DFT results

Q: What does DFT (r2SCAN) give for rhombohedral VNbO2 (R-3m, no. 166)?
A: The volume of the conventional unit cell (hexagonal axes, 36 atoms) is 408.6 Å³.

Q: What does DFT-PBEsol give for monoclinic GaFe2P (P21, no. 4)?
A: The volume of the unit cell (8 atoms) is 91.05 Å³ and the volume per atom is 11.38 Å³.

Q: What does DFT (r2SCAN) give for tetragonal Bi2O2Se (I4/mmm, no. 139)?
A: The unit-cell volume (Z = 2) is 186.6 Å³ and the volume per atom is 18.66 Å³.

Task: estimate the DFT (LDA) result for trigonal Ti2HfS5Se (P3m1, no. 156).
Answer: unit-cell volume 169.7 Å³ and number of formula units Z 1

Task: estimate the DFT (r2SCAN) result for tetragonal LiLa5S8 (I-4, no. 82).
Answer: unit cell volume 664.0 Å³, number of atoms in the cell 28 and volume per atom 23.71 Å³

Q: What does DFT-PBE give for EuNi5InAs2 (P4/mmm)?
A: The unit cell volume is 139.2 Å³ and the number of formula units Z is 1.

Task: estimate the SevenNet-l3i5 (machine-learned potential) result for FeSi-type CoSi.
Answer: unit-cell volume 87.01 Å³ and number of formula units Z 4

Q: What does DFT (r2SCAN) give for rhombohedral Zn2CuRu (R-3m, no. 166)?
A: The conventional cell volume (hexagonal axes) is 158.1 Å³ and the number of formula units Z is 3.

Task: estimate the SevenNet-l3i5 (machine-learned potential) result for rhombohedral NbTaLi2O6 (R3, no. 146).
Answer: unit-cell volume (hexagonal axes) 330.4 Å³, number of formula units Z 3 and volume per atom 11.01 Å³

Task: estimate the DFT (r2SCAN) result for orthorhombic Rh2GeSb (Pmc21, no. 26).
Answer: unit-cell volume (8 atoms) 136.2 Å³

Q: What does DFT (r2SCAN) give for RuGe53 (F-43m)?
A: The volume of the unit cell is 4914 Å³ and the number of formula units Z is 4.

Task: estimate the r2SCAN+D4 result for tetragonal TiNF (I41md, no. 109).
Answer: volume of the conventional unit cell (Z = 4) 147.5 Å³

Q: What does r2SCAN+U give for BaCo2GeO6 (P21)?
A: The cell volume is 662.0 Å³ and the number of formula units Z is 4.

Task: estimate the DFT (r2SCAN) result for LiInSe2 (Fd-3m).
Answer: unit cell volume (64 atoms) 1385 Å³ and volume per atom 21.64 Å³

Q: What does PET-OMAD-S (machine-learned potential) give for orthorhombic Al2NP (Pmn21, no. 31)?
A: The conventional cell volume is 116.5 Å³, the number of atoms in the cell is 8 and the volume per atom is 14.57 Å³.

Q: What does DFT-PBE give for cristobalite-type GeO2 (P41212, no. 92)?
A: The unit cell volume is 189.4 Å³ and the number of formula units Z is 4.

Q: What does DFT (r2SCAN) give for trigonal NiSrTeO6 (P312, no. 149)?
A: The volume of the conventional unit cell (9 atoms) is 118.7 Å³.

Task: estimate the PET-OMat-S (machine-learned potential) result for HfW5N6 (C2/m).
Answer: cell volume V 266.6 Å³ and number of formula units Z 2

Q: What does DFT-PBEsol give for BAl2As3 (Imm2)?
A: The volume of the conventional unit cell is 234.6 Å³, the number of atoms in the cell is 12 and the volume per atom is 19.55 Å³.

Task: estimate the HSEsol result for triclinic Na2Si25C24H15I (P1, no. 1).
Answer: volume of the conventional unit cell 808.7 Å³ and number of formula units Z 1

Q: What does PET-OMat-S (machine-learned potential) give for PtNiGa (P-1)?
A: The cell volume (6 atoms) is 81.80 Å³ and the volume per atom is 13.63 Å³.

Q: What does PET-OMat-S (machine-learned potential) give for CuHg2GaTeSe2S (P1)?
A: The cell volume V is 215.0 Å³, the number of formula units Z is 1 and the volume per atom is 26.88 Å³.

Q: What does MS1 give for rhombohedral AlScO3 (R32, no. 155)?
A: The volume of the conventional unit cell (hexagonal axes) is 307.2 Å³ and the number of atoms in the cell is 30.

Task: estimate the hybrid DFT (HSE06) result for KBiSTe (Cm).
Answer: volume of the conventional unit cell 1075 Å³, number of formula units Z 8 and volume per atom 33.60 Å³